## monoclinic Ag₂CO₃, silver vacancy, at the chemical potentials of the host's decomposition phases
r²SCAN with HSE06 band edges results
formation energy (E_F = E_g/2): 0.39 eV

## CuBeGaSe₃ (No. 8), selenium vacancy, Wyckoff site 2a, (x, y, z) = (0.49, 0, 0.73), atomic chemical potentials minimizing the defect formation energy
r²SCAN with HSE06 band edges results
formation energy (E_F = E_g/2): 1.82 eV

## high-pressure clinoenstatite (MgSiO₃) (No. 15), hydrogen interstitial, growth conditions most conducive to defect formation
r²SCAN with HSE06 band edges results
remark: further charges may be stable
formation energy (E_F = E_g/2): 1.23 eV

## In3AsSe3 (Cm), I on Se's site, site 2a at 0.18 0 0.09, in the growth that favours it most
r²SCAN+rVV10 with HSE06 band edges results
formation energy (E_F = E_g/2): 0.32 eV